DFT results

monoclinic Ag2Mg3Cl8 (C2/m)
functional: r²SCAN shifted to the HSE06 gap
static refractive index n(0): 1.75
clamped-ion dielectric permittivity ε(∞): 3.07
optical constant n at 589 nm: 1.78
optical birefringence (λ → ∞): 0.023
Δn at 589 nm: 0.026
Abbe number Vd: 45

monoclinic GeClF3 (P21)
functional: r²SCAN+rVV10 shifted to the HSE06 gap
static refractive index n(0): 1.51
clamped-ion dielectric permittivity ε(∞): 2.29
optical constant n at 589 nm: 1.53
optical birefringence (λ → ∞): 0.100
Δn at 589 nm: 0.107
Abbe number Vd: 60

orthorhombic Nb6AlSn (Amm2)
functional: r²SCAN
spectral position of the reflectivity minimum: 470 nm
dip reflectance: 51 %

rhombohedral GaAl3O6 (R-3), O monovacancy (V_O), at (0.0, 0.31, 0.13), Wyckoff 18f, defect E_form minimized over allowed chemical potentials
functional: r²SCAN with HSE06 band edges
remark: further charges may be stable
defect formation energy at the valence band maximum (q = +2): -3.90 eV
defect formation energy at the valence band maximum (q = +1): -0.30 eV
defect formation energy at the valence band maximum (q = 0): 3.75 eV